At the r2SCAN+rVV10 level, HfP2O6F2 (space group P-3m1) shows an electrons per atom (filled shells, F 2p) of 5.5 and a band centre from the valence band top (filled shells, F 2p) of -4.88 eV. At the DFT-HSE06 level, Pd2PoO4 (space group I41/a) shows a calculated least direct gap of 1.60 eV, a calculated band gap with spin-orbit coupling of 1.26 eV and a calculated least direct gap with spin-orbit coupling of 1.42 eV. At the DFT-r2SCAN level, BaPt4As6 (space group C2/c) (at 600 K) shows a frequency below which heat is carried in 100 nm grains (50%) of 55 cm-1 and a frequency below which heat is carried in 100 nm grains (90%) of 118 cm-1. At the r2SCAN+U+rVV10 level, C4H6Mn2O6 (space group P21/c) shows an isochoric specific heat at 298 K of 0.877 J/(g K). According to r2SCAN+rVV10, Tl2PdI4 (space group P4/mmm) has a hole mass (in the ab plane) of 0.75 m_e and a hole mass (along c) of 0.35 m_e. At the r2SCAN with HSE06 band edges level, Hf vacancy in CaHfTi2O7 (space group P-1) (site 2i at 0.25 1.0 0.48) shows a unpaired electrons (charge +3) of 1, a unpaired electrons (charge +2) of 0.00, a unpaired electrons (charge +1) of 1, a unpaired electrons (charge 0) of 2 and a unpaired electrons (charge -4) of 0.00. At the DFT-r2SCAN level, La3Pd4 (space group R-3) shows a states at the Fermi level per eV per atom of its element (La 5d) of 0.87, a states at the Fermi level per eV per atom of its element (La 4f) of 0.083 and a states at the Fermi level per eV per atom of its element (Pd 4d) of 0.10. According to r2SCAN+SOC, p-type transport in Tb2Ti2O7 (space group Fd-3m) has a Seebeck coefficient at 600 K (doping 1e+18 per cm³) of 780 μV/K, a Seebeck coefficient at 600 K (doping 1e+19 per cm³) of 582 μV/K, a Seebeck coefficient at 600 K (doping 1e+20 per cm³) of 384 μV/K and a Seebeck coefficient at 600 K (doping 1e+21 per cm³) of 188 μV/K. At the DFT-r2SCAN level, YAg6Sn6 (space group Immm) shows an interband ε2 (0.5 eV) of 111, an interband ε2 (0.75 eV) of 67, an interband ε2 (1 eV) of 47, an interband ε2 (1.25 eV) of 40, an interband ε2 (1.5 eV) of 35 and an interband ε2 (2 eV) of 25. According to r2SCAN+SOC, Cu2InGaS4 (space group I-4) (remark: The undoped crystal's own electrons and holes change the coefficient by 10 μV/K or more up to 10¹⁹ per cm³ at 900 K, and the second set's often at heavier doping and lower temperature too. Those values hang on the gap, and on giving electrons and holes the same relaxation time. r2SCAN usually makes a gap too narrow. HSE06 gives these bands a gap of 1.67 eV) has a undoped conductivity over relaxation time (a, 600 K) of 0.0030 ×10¹⁸ per Ω m s, a undoped conductivity over relaxation time (a, 900 K) of 0.072 ×10¹⁸ per Ω m s, a undoped conductivity over relaxation time (c, 600 K) of 0.0029 ×10¹⁸ per Ω m s and a undoped conductivity over relaxation time (c, 900 K) of 0.070 ×10¹⁸ per Ω m s. At the DFT-r2SCAN level, the ZrAuGa (0001) surface (space group P-6m2) (Zr termination above Au) shows a work function of 3.02 eV. According to r2SCAN+U+rVV10, NbMoBr6Cl4 (space group P1) has an effective density of valence states at 300 K of 2.6e+20 per cm³, a distance to the next valence band of its spin of 0.31 eV and a distance to the valence top of the other spin of 0.36 eV. According to r2SCAN+rVV10, Tl2CuMgCl5 (space group Cmc21) has a volume of 24.9 Å³ per atom. According to DFT-PBEsol, Rh4Ni (space group I4/m) (at 2.5 GPa) (remark: without LO-TO splitting) has a highest zone-center phonon frequency of 244 cm⁻¹. At the DFT-r2SCAN level, Mg2Ir3PdSi4 (space group P-4m2) shows a width of hyperbolic range of 0.00 eV and a mean interband ε2 from 800 to 2500 nm of 42. According to DFT-r2SCAN, AmP7 (space group P21/c) has a formation energy of -0.40 eV per atom.